Simulation summary

LaYCu2 [Amm2]; DFT-r2SCAN; bulk modulus B0: 59 GPa
Co1 Ni2 Si4 Ti2 [P3m1], (11-20) face, 7.7 Å film; r2SCAN+rVV10; surface energy: 2.39 J/m²